{"compound": "SmCr2Si2", "space_group": "#139", "method": "r²SCAN", "mean Bader charge on samarium atoms [e]": 1.50, "mean Bader charge on chromium atoms [e]": 0.45, "mean Bader charge on silicon atoms [e]": -1.21}
{"compound": "Sc4Cu3Zn", "space_group": "#47", "method": "r²SCAN", "mean Bader charge on scandium atoms [e]": 1.49, "mean Bader charge on copper atoms [e]": -1.52, "mean Bader charge on zinc atoms [e]": -1.38}
{"compound": "Ti2MnIr", "space_group": "#123", "method": "r²SCAN", "mean Bader charge on titanium atoms [e]": 1.40, "mean Bader charge on manganese atoms [e]": -0.68, "mean Bader charge on iridium atoms [e]": -2.12}
{"compound": "UCu2Ge2", "space_group": "#139", "method": "r²SCAN", "mean Bader charge on uranium atoms [e]": 1.52, "mean Bader charge on copper atoms [e]": -0.14, "mean Bader charge on germanium atoms [e]": -0.62}
{"compound": "C13H13ClN2O", "space_group": "#2", "method": "r2SCAN+rVV10", "mean Bader charge on carbon atoms [e]": 0.11, "mean Bader charge on hydrogen atoms [e]": 0.25, "mean Bader charge on oxygen atoms [e]": -1.25, "mean Bader charge on nitrogen atoms [e]": -1.35, "mean Bader charge on chlorine atoms [e]": -0.77}
{"compound": "HfPd2Al5", "space_group": "#139", "method": "r²SCAN", "mean Bader charge on hafnium atoms [e]": 0.72, "mean Bader charge on palladium atoms [e]": -1.99, "mean Bader charge on aluminum atoms [e]": 0.65}
{"compound": "Tl2AgPbBr5", "space_group": "#36", "method": "r2SCAN+rVV10", "mean Bader charge on thallium atoms [e]": 0.70, "mean Bader charge on silver atoms [e]": 0.47, "mean Bader charge on lead atoms [e]": 1.19, "mean Bader charge on bromine atoms [e]": -0.61}
{"compound": "La2PdSn2", "space_group": "#12", "method": "r²SCAN", "mean Bader charge on lanthanum atoms [e]": 1.48, "mean Bader charge on palladium atoms [e]": -1.03, "mean Bader charge on tin atoms [e]": -0.97}
{"compound": "CaSc2Se3", "space_group": "#71", "method": "r²SCAN", "mean Bader charge on calcium atoms [e]": 1.41, "mean Bader charge on scandium atoms [e]": 1.61, "mean Bader charge on selenium atoms [e]": -1.54}
{"compound": "Rh2CoGa", "space_group": "P4/mmm", "method": "r²SCAN", "mean Bader charge on rhodium atoms [e]": -0.56, "mean Bader charge on cobalt atoms [e]": 0.49, "mean Bader charge on gallium atoms [e]": 0.62}
{"compound": "Ba4PtAu", "space_group": "C2/c", "method": "r2SCAN+rVV10", "mean Bader charge on barium atoms [e]": 0.82, "mean Bader charge on platinum atoms [e]": -1.79, "mean Bader charge on gold atoms [e]": -1.49}
{"compound": "TaPtCu", "space_group": "#44", "method": "r²SCAN", "mean Bader charge on tantalum atoms [e]": 1.30, "mean Bader charge on platinum atoms [e]": -1.15, "mean Bader charge on copper atoms [e]": -0.14}
{"compound": "BaCuCm2O5", "space_group": "P4/mbm", "method": "r2SCAN+U", "mean Bader charge on barium atoms [e]": 1.54, "mean Bader charge on copper atoms [e]": 1.01, "⟨q_Bader⟩(Cm) [e]": 2.05, "mean Bader charge on oxygen atoms [e]": -1.33}
{"compound": "KCd2Cl5", "space_group": "#63", "method": "r2SCAN+rVV10", "mean Bader charge on potassium atoms [e]": 0.88, "mean Bader charge on cadmium atoms [e]": 1.22, "mean Bader charge on chlorine atoms [e]": -0.66}
{"compound": "Tb2FeC4", "space_group": "#72", "method": "r²SCAN", "mean Bader charge on terbium atoms [e]": 1.81, "mean Bader charge on iron atoms [e]": 0.62, "mean Bader charge on carbon atoms [e]": -1.06}
{"compound": "Au2ZnGa", "space_group": "#15", "method": "r²SCAN", "mean Bader charge on gold atoms [e]": -0.63, "mean Bader charge on zinc atoms [e]": 0.59, "mean Bader charge on gallium atoms [e]": 0.67}